Simulation summary

Q: What does DFT (r2SCAN) give for LaHfF7 (P2_1/c)?
A: The unit cell volume (Z = 4) is 609.5 Å³.

Q: What does DFT (r2SCAN) give for HfMn2 (R-3m)?
A: The unit cell volume (hexagonal axes, 18 atoms) is 279.9 Å³ and the volume per atom is 15.55 Å³.

Task: estimate the vdW-DF-cx result for rock salt zirconium carbide.
Answer: unit cell volume 102.6 Å³, number of atoms in the cell 8 and volume per atom 12.83 Å³

Q: What does DFT-PBEsol give for Hf3Cu (P4/mmm)?
A: The unit cell volume is 75.45 Å³ and the number of formula units Z is 1.

Q: What does DFT (r2SCAN) give for Al4P3N (Pm-3m)?
A: The unit cell volume (8 atoms) is 114.4 Å³.

Q: What does r2SCAN+rVV10 give for Ba3P14 (P21/c)?
A: The unit cell volume is 850.7 Å³, the number of formula units Z is 2 and the volume per atom is 25.02 Å³.

Task: estimate the PET-MAD-S 1.6 (machine-learned potential) result for MgCd4Zn3Se8 (P3m1).
Answer: unit cell volume (16 atoms) 419.1 Å³ and volume per atom 26.19 Å³

Task: estimate the PET-OMat-S (machine-learned potential) result for Mn3Pd (Pm-3m).
Answer: unit cell volume 52.30 Å³ and number of formula units Z 1

Task: estimate the DFT-PBE result for TlGaSTe (Pm).
Answer: unit cell volume (8 atoms) 257.6 Å³

Task: estimate the rigid-ion Morse (force field) result for Ba2ZrTiO6 (P4mm).
Answer: unit cell volume 138.5 Å³ and number of formula units Z 1

Task: estimate the DFT (r2SCAN) result for Ti2CO (P4/mmm).
Answer: unit cell volume 39.59 Å³, number of atoms in the cell 4 and volume per atom 9.898 Å³

Task: estimate the PBE+D4 result for In6GaSb2As5 (R3m).
Answer: unit cell volume (hexagonal axes) 1250 Å³ and number of atoms in the cell 42

Task: estimate the DFT-PBEsol result for Tl2CaGeS4 (I-42m).
Answer: unit cell volume 390.8 Å³ and number of atoms in the cell 16

Task: estimate the PET-OMAD-S (machine-learned potential) result for AgIn2F7 (R-3m).
Answer: unit cell volume (hexagonal axes) 399.8 Å³ and number of atoms in the cell 30

Task: estimate the r2SCANh result for TiTa(PO4)3 (R3c).
Answer: unit cell volume (hexagonal axes) 1409 Å³ and number of atoms in the cell 102

Task: estimate the r2SCAN+rVV10 result for NiI2Br2 (C2/m).
Answer: unit cell volume 285.3 Å³ and number of atoms in the cell 10